Calculated properties

* Ca2Au2Zn [Immm, #71]: r²SCAN CIELAB lightness L* 88, CIELAB a* (+ red, − green) 0.00, CIELAB b* 9, CIELAB chroma C* 9
* CaPd2Zn2 [I4/mmm, #139]: r²SCAN CIELAB lightness L* 85, CIELAB a* (+ red, − green) -2, CIELAB b* 11, CIELAB chroma C* 11
* TaMoN [P4/nmm, #129]: r²SCAN CIELAB lightness L* 79, CIELAB a* (+ red, − green) 2, CIELAB b* 10, CIELAB chroma C* 10
* NiCuZn [I4mm, #107]: r²SCAN CIELAB lightness L* 81, CIELAB a* (+ red, − green) 1, CIELAB b* 3, CIELAB chroma C* 3